Simulation summary

compound  space group  system  method  remark  result  lab value
Au3Cs6Br2Cl  C2/m  -  r2SCAN+rVV10  -  Vzz(Br) -0.179 ×10²¹ V/m²; EFG asymmetry parameter η at the Br site 0.01; abs(CQ) for Br 1.34 MHz; highest nuclear quadrupole resonance frequency of bromine 0.668 MHz; Vzz(Cl) 0.128 ×10²¹ V/m²; EFG asymmetry parameter η at the Cl site 0.13  -
ordered Hf0.5Zr0.5Mn2  P63mc  -  r2SCAN  -  net magnetization 0.00 μB/atom  -
Tl2Ge2S5  C2/c  -  HSE06  -  calculated E_gap 2.77 eV  Tl2Ge2S5 (phase not stated): band gap 2.6 eV
MoIr3BeSi2  Pnma  -  PBEsol  -  bulk modulus B 276 GPa  -
Al2InNP2  Imm2  +1.5% equibiaxial strain in (001)  r2SCAN  -  volume per atom 18.5 Å^3/atom  -
Fm-3m Al(110) on I41/a SrAu2O4(110)  -  -  r2SCAN+rVV10  this method failed a lab check: work of separation  work of separation (WoS) 5.01 J/m^2  -
La-Hf compound LaHf5  P-62m  -  r2SCAN  -  mean Bader atomic volume of lanthanum 24.3 Å³; mean Bader atomic volume of hafnium 24.3 Å³  -
SbSBr  Pnma  calculated at 300 K  r2SCAN+rVV10  -  lattice thermal conductivity 1.3 W/m-K; isotopically pure lattice thermal conductivity 1.3 W/m-K; κph with boundary scattering for 100 nm grains 1.1 W/m-K; phonon thermal diffusivity 0.91 mm²/s; isochoric heat capacity per unit volume 1.46 MJ/(m³ K); anharmonic phonon line width in % of frequency (heat-capacity-weighted average) 5.3  -